First-principles data

Ca2Ni4InAs3 in P-4m2, tetragonal / r²SCAN / unscreened free-carrier plasma energy ħω_p: 4.39 eV / lowest of the three principal unscreened plasma energies: 4.13 eV / lowest-energy plasmon: 15.09 eV / plasmonic quality factor −ε1/ε2 at 633 nm: 0.36 / solar energy absorption of an opaque layer: 44 % / VLT (10 nm film): 44 %
CaScAu2Ga2 in P-3m1, trigonal / r²SCAN / unscreened free-carrier plasma energy ħω_p: 4.72 eV / lowest of the three principal unscreened plasma energies: 4.37 eV / lowest-energy plasmon: 12.62 eV / solar energy absorption of an opaque layer: 48 % / VLT (10 nm film): 27 % / width of the hyperbolic frequency range: 0.00 eV
EuYRh2B2N2 in P4mm, tetragonal / r²SCAN / unscreened free-carrier plasma energy ħω_p: 3.52 eV / lowest of the three principal unscreened plasma energies: 2.28 eV / lowest-energy plasmon: 13.31 eV / solar energy absorption of an opaque layer: 52 % / VLT (10 nm film): 35 % / width of the hyperbolic frequency range: 0.00 eV
Y3RuGe3 in C2/m, monoclinic / r²SCAN / unscreened free-carrier plasma energy ħω_p: 2.35 eV / lowest of the three principal unscreened plasma energies: 2.17 eV / lowest-energy plasmon: 15.84 eV / solar energy absorption of an opaque layer: 52 % / VLT (10 nm film): 32 % / width of the hyperbolic frequency range: 0.00 eV
Mg4PtAg3 in P4/mmm, tetragonal / r²SCAN / unscreened free-carrier plasma energy ħω_p: 7.62 eV / lowest of the three principal unscreened plasma energies: 7.46 eV / lowest-energy plasmon: 7.80 eV / plasmonic quality factor −ε1/ε2 at 633 nm: 1.5 / solar energy absorption of an opaque layer: 18 % / VLT (10 nm film): 33 %
Ti5Zn3 in P4/mmm, tetragonal / r²SCAN / unscreened free-carrier plasma energy ħω_p: 3.34 eV / lowest of the three principal unscreened plasma energies: 2.25 eV / lowest-energy plasmon: 15.45 eV / plasmonic quality factor −ε1/ε2 at 633 nm: 0.05 / solar energy absorption of an opaque layer: 43 % / VLT (10 nm film): 21 %
ZrTi2Pd3 in P4/mmm, tetragonal / r²SCAN / unscreened free-carrier plasma energy ħω_p: 4.84 eV / lowest of the three principal unscreened plasma energies: 4.76 eV / lowest-energy plasmon: 11.50 eV / plasmonic quality factor −ε1/ε2 at 633 nm: 0.62 / solar energy absorption of an opaque layer: 35 % / VLT (10 nm film): 34 %
Y3NiIr2Al3 in P-62m / r²SCAN / unscreened free-carrier plasma energy ħω_p: 3.27 eV / lowest of the three principal unscreened plasma energies: 2.73 eV / lowest-energy plasmon: 14.98 eV / plasmonic quality factor −ε1/ε2 at 633 nm: 0.07 / solar energy absorption of an opaque layer: 40 % / VLT (10 nm film): 21 %